{"formula": "SrAu2In5", "sg": "Immm", "xc": "DFT-r2SCAN", "Sr 4d contribution to N(E_F) in states per eV per Sr atom": 0.26, "Au 5d contribution to N(E_F) in states per eV per Au atom": 0.078, "In 5s contribution to N(E_F) in states per eV per In atom": 0.11, "In 5p contribution to N(E_F) in states per eV per In atom": 0.29}
{"formula": "Mg2Pt2Ga3", "sg": "C2/m", "xc": "DFT-r2SCAN", "Pt 5d contribution to N(E_F) in states per eV per Pt atom": 0.14, "Ga 4s contribution to N(E_F) in states per eV per Ga atom": 0.045, "Ga 4p contribution to N(E_F) in states per eV per Ga atom": 0.29}
{"formula": "Fe6AlGe", "sg": "P4/mmm", "xc": "DFT-r2SCAN", "Fe 3d contribution to N(E_F) in states per eV per Fe atom": 0.57, "Al 3p contribution to N(E_F) in states per eV per Al atom": 0.25, "Ge 4s contribution to N(E_F) in states per eV per Ge atom": 0.050, "Ge 4p contribution to N(E_F) in states per eV per Ge atom": 0.25}
{"formula": "Ag5Zn2Al2", "sg": "P-1", "xc": "DFT-r2SCAN", "Ag 4d contribution to N(E_F) in states per eV per Ag atom": 0.041, "Zn 3d contribution to N(E_F) in states per eV per Zn atom": 0.006, "Al 3p contribution to N(E_F) in states per eV per Al atom": 0.38}
{"formula": "YRu2IrB", "sg": "P4/mmm", "xc": "DFT-r2SCAN", "Y 4d contribution to N(E_F) in states per eV per Y atom": 0.26, "Ru 4d contribution to N(E_F) in states per eV per Ru atom": 0.77, "Ir 5d contribution to N(E_F) in states per eV per Ir atom": 0.43, "B 2p contribution to N(E_F) in states per eV per B atom": 0.14}
{"formula": "Pd8Bi2S", "sg": "Immm", "xc": "DFT-r2SCAN", "Pd 4d contribution to N(E_F) in states per eV per Pd atom": 0.36, "Bi 6s contribution to N(E_F) in states per eV per Bi atom": 0.16, "Bi 6p contribution to N(E_F) in states per eV per Bi atom": 0.45, "S 3p contribution to N(E_F) in states per eV per S atom": 0.33}
{"formula": "TiFe4Ga", "sg": "F-43m", "xc": "DFT-r2SCAN", "Ti 3d contribution to N(E_F) in states per eV per Ti atom": 0.33, "Fe 3d contribution to N(E_F) in states per eV per Fe atom": 0.41, "Ga 4s contribution to N(E_F) in states per eV per Ga atom": 0.031, "Ga 4p contribution to N(E_F) in states per eV per Ga atom": 0.27}
{"formula": "HfCu3", "sg": "Pmmn", "xc": "DFT-r2SCAN", "Hf 5d contribution to N(E_F) in states per eV per Hf atom": 1.10, "Cu 3d contribution to N(E_F) in states per eV per Cu atom": 0.11}
{"formula": "V4CAs2", "sg": "Pbam", "xc": "DFT-r2SCAN", "V 3d contribution to N(E_F) in states per eV per V atom": 0.84, "C 2p contribution to N(E_F) in states per eV per C atom": 0.064, "As 4s contribution to N(E_F) in states per eV per As atom": 0.009, "As 4p contribution to N(E_F) in states per eV per As atom": 0.097}
{"formula": "VWCoIr", "sg": "Pmmm", "xc": "DFT-r2SCAN", "V 3d contribution to N(E_F) in states per eV per V atom": 1.02, "W 5d contribution to N(E_F) in states per eV per W atom": 0.66, "Co 3d contribution to N(E_F) in states per eV per Co atom": 0.66, "Ir 5d contribution to N(E_F) in states per eV per Ir atom": 0.38}
{"formula": "Pd2In2Al", "sg": "P-3m1", "xc": "DFT-r2SCAN", "Pd 4d contribution to N(E_F) in states per eV per Pd atom": 0.15, "In 5s contribution to N(E_F) in states per eV per In atom": 0.038, "In 5p contribution to N(E_F) in states per eV per In atom": 0.22, "Al 3p contribution to N(E_F) in states per eV per Al atom": 0.25}
{"formula": "La4PdAgAu2", "sg": "R-3m", "xc": "DFT-r2SCAN", "La 5d contribution to N(E_F) in states per eV per La atom": 1.11, "La 4f contribution to N(E_F) in states per eV per La atom": 0.14, "Pd 4d contribution to N(E_F) in states per eV per Pd atom": 0.20, "Ag 4d contribution to N(E_F) in states per eV per Ag atom": 0.077, "Au 5d contribution to N(E_F) in states per eV per Au atom": 0.10}